Calculated properties

Q: What does r2SCAN give for Gd6OsO12 in #148?
A: The conduction-band effective mass parallel to the ab plane is 9.8 m₀ and the effective mass of electrons along the crystallographic c axis is 5.7 m₀.